Compound & Symmetry & Method & Result \\
\hline
Fe-Co-Pt compound Fe$_3$Co$_2$Pt & P4/mmm & DFT-PBE & conventional cell volume 73.88 Å³; number of atoms in the cell 6; volume per atom 12.31 Å³ \\
vanadium nickel silicide VNi$_2$Si$_2$ & I4/mmm & DFT-r2SCAN & conventional cell volume 122.5 Å³; number of formula units Z 2 \\